Crystal; Symmetry; Case; Theory; Remark; Result; lab value
glassy SiMgAlOx (Si:Mg:Al = 53:32:15); -; -; a learned potential; -; "mass density (ρ) 2.536 g/cc; total atom concentration 75.929 atoms/nm³; average cation coordination number 4.275"; -
Al₃Li₃MnO₇; R3m, #160; -; r2SCAN+U; -; "calculated density 3.73 g/cc; energy above the lowest-energy combination of other phases 49 meV/atom"; -
C₃Mo₂Nb₂; C2/m, #12; -; r2SCAN; -; "calculated density 8.10 g/cc; energy above the lowest-energy combination of other phases 41 meV/atom; E_coh per atom 7.10 eV atom⁻¹; DOS at E_F 0.47 per eV per atom"; -
Na6BaTi8O20; R-3; -; r2SCAN+U; -; "calculated density 3.87 g/cc; energy above the lowest-energy combination of other phases 41 meV/atom"; -
Al₂O₅Sn; Pbam, #55; -; r2SCAN; -; "calculated density 4.27 g/cc; energy above the lowest-energy combination of other phases 99 meV/atom; E_coh per atom 5.74 eV atom⁻¹"; -
Al₁₈Mg₃Mo₂; Fd3̄m, #227; -; r2SCAN; -; "calculated density 3.23 g/cc; energy above the lowest-energy combination of other phases -13 meV/atom; E_coh per atom 3.68 eV atom⁻¹; DOS at E_F 0.28 per eV per atom"; -
calcium ferrite-type In₂O₄Sr; -; -; r2SCAN; -; "calculated density 6.81 g/cc; energy above the lowest-energy combination of other phases -65 meV/atom; E_coh per atom 4.81 eV atom⁻¹"; -
HgZn3S4; Pmn21; -; r2SCAN; -; "calculated density 5.19 g/cc; energy above the lowest-energy combination of other phases 16 meV/atom; E_coh per atom 2.87 eV atom⁻¹"; -
O₂Zr₃; R3̄m, #166; -; r2SCAN; -; "calculated density 7.03 g/cc; energy above the lowest-energy combination of other phases 240 meV/atom; E_coh per atom 6.66 eV atom⁻¹; DOS at E_F 0.42 per eV per atom"; -
Cm₃O; P3̄m1, #164; -; r2SCAN; -; "calculated density 11.49 g/cc; E_coh per atom 4.92 eV atom⁻¹; DOS at E_F 0.693 per eV per atom"; -
AuRbTl₄; Pmma, #51; -; r2SCAN; -; "calculated density 9.68 g/cc; energy above the lowest-energy combination of other phases -4 meV/atom; E_coh per atom 2.22 eV atom⁻¹; DOS at E_F 0.36 per eV per atom"; -
W3Pd2; I4/mmm; -; r2SCAN; -; "calculated density 16.60 g/cc; average distance from each atom to its closest neighbor 2.697 Å; a-axis length 2.697 Å; mean W-site bond distance (CN = 12) 2.803 Å"; -
As₄CaTh₃; Pm3̄m, #221; -; r2SCAN; -; "calculated density 7.93 g/cc; energy above the lowest-energy combination of other phases -10 meV/atom; E_coh per atom 5.54 eV atom⁻¹; DOS at E_F 0.32 per eV per atom"; -
Fe₆GaGe; P6̄m2, #187; -; r2SCAN; -; calculated density 8.13 g/cc; -
glassy Ga–Te–Se (23 at.% Ga, 7 at.% Te and 70 at.% Se); -; -; r2SCAN+rVV10; a learned potential made the glass; "mass density (ρ) 4.638 g/cc; Young's modulus 22.871 GPa; mean coordination number (MCN) 2.690; mean bond length ⟨d⟩ 2.437 Å; E_form -0.296 eV atom⁻¹"; -
Cs₇Li₄O₁₆Ta₄Tl; P1, #1; -; r2SCANh; -; "calculated density 5.49 g/cc; energy above the lowest-energy combination of other phases 24 meV/atom"; -
Cu₁₅La₁₆MnSb₃₂; I4̄2m, #121; -; r2SCAN+rVV10; -; "calculated density 7.44 g/cc; energy above the lowest-energy combination of other phases 0 meV/atom; E_coh per atom 4.32 eV atom⁻¹; DOS at E_F 0.27 per eV per atom"; -
Ge₃In₂Sb₂; Imm2, #44; -; r2SCAN+rVV10; -; "calculated density 5.62 g/cc; energy above the lowest-energy combination of other phases 92 meV/atom; E_coh per atom 3.32 eV atom⁻¹; DOS at E_F 0.01 per eV per atom"; -
Co₆Ir₂Mn; P3̄1m, #162; -; r2SCAN; -; "calculated density 12.08 g/cc; energy above the lowest-energy combination of other phases 118 meV/atom; E_coh per atom 5.08 eV atom⁻¹; DOS at E_F 0.84 per eV per atom"; -
Ga₂Mg₆O₉; C2/m, #12; spin-restricted; r2SCAN; -; "calculated density 4.33 g/cc; E_coh per atom 5.15 eV atom⁻¹"; -
Pt2Si; P63/mmc; -; r2SCAN; -; "calculated density 15.45 g/cc; average distance from each atom to its closest neighbor 2.494 Å; a-axis length 4.036 Å; cell parameter along the c axis 6.374 Å; avg. 1NN shell distance (Pt site) 2.822 Å"; Pt2Si (I4/mmm): density = 16.268 g/cm³ (X-ray)
Ni₃PdSb₃; P3̄m1, #164; -; r2SCAN+rVV10; -; "calculated density 9.20 g/cc; E_coh per atom 4.15 eV atom⁻¹; DOS at E_F 0.46 per eV per atom"; -
SrFe2O3(O2); Amm2; -; r2SCAN+U; -; "calculated density 4.47 g/cc; energy above the lowest-energy combination of other phases 152 meV/atom"; -
BaAc3Co3NiC8; P41; -; r2SCAN+rVV10; -; "calculated density 8.15 g/cc; energy above the lowest-energy combination of other phases 45 meV/atom; E_coh per atom 6.12 eV atom⁻¹"; -